Computed values

tetragonal Ti8Ga4N [P4/mbm] / r2SCAN / unit cell volume 391.6 Å³ / number of formula units Z 2 / volume per atom 15.06 Å³
orthorhombic TlAlPAs [Pmm2] / LDA / volume of the conventional unit cell (4 atoms) 97.03 Å³
monoclinic Cd5HgSe6 [Cm] / PBEsol / unit cell volume 681.2 Å³ / number of atoms in the cell 24
tetragonal Sc2ZrOs2Cd [P4/mmm] / r2SCAN / conventional cell volume 111.9 Å³ / number of formula units Z 1